With HSE06, we obtain for BiWO4 (space group Pnc2) a volume of the unit cell (12 atoms) of 178.2 Å³.
With r²SCAN, we obtain for B2NP (space group R3m) a cell volume V (hexagonal axes, 24 atoms) of 210.1 Å³.
Calculations on zinc-blende ZnSe (space group F-43m) with PBE+D3(BJ) yield a unit cell volume of 181.5 Å³ and a number of formula units Z of 4.
With PBEsol, we obtain for B20 RuGe (space group P2_13) a volume of the conventional unit cell (8 atoms) of 112.6 Å³ and a volume per atom of 14.08 Å³.
Calculations on Ti2Mo5 (space group C2/m) with PBEsol yield a conventional cell volume of 214.1 Å³, a number of atoms in the cell of 14 and a volume per atom of 15.29 Å³.
Calculations on Mo2V (space group P-3m1) with HSE06 yield a conventional cell volume (Z = 1) of 43.66 Å³ and a volume per atom of 14.55 Å³.
Calculations on YCa3Se4 (space group Cmmm) with r2SCAN+rVV10 yield a conventional cell volume (16 atoms) of 399.5 Å³ and a volume per atom of 24.97 Å³.
With r2SCAN+rVV10, we obtain for CrC16S7F48 (space group P1) a conventional cell volume (Z = 1) of 936.7 Å³.
Calculations on In2GaP3 (space group I-4m2) with r²SCAN yield a unit-cell volume (12 atoms) of 285.8 Å³.
Calculations on alpha-Ti (space group P6_3/mmc) with revTPSS yield a conventional cell volume of 33.52 Å³ and a number of atoms in the cell of 2.
With SCAN+rVV10, we obtain for SnIn2I6 (space group R3) a cell volume (hexagonal axes, 27 atoms) of 1161 Å³.
With PET-OMat-S (machine-learned potential), we obtain for Ni4GeSi3 (space group R3) a volume of the unit cell (hexagonal axes) of 284.9 Å³ and a number of atoms in the cell of 24.
With r²SCAN, we obtain for CdZn3SSeTe2 (space group Cm) a cell volume V of 418.2 Å³ and a number of formula units Z of 2.
With PBE, we obtain for Hg3SSeTe (space group P3m1) a unit-cell volume of 188.8 Å³ and a number of formula units Z of 1.
Calculations on Cu7Ti5B8 (space group Pmmm) with PBE yield a cell volume of 204.8 Å³, a number of atoms in the cell of 20 and a volume per atom of 10.24 Å³.
With r²SCAN, we obtain for WPd3 (space group I4/mmm) a conventional cell volume of 118.1 Å³, a number of atoms in the cell of 8 and a volume per atom of 14.77 Å³.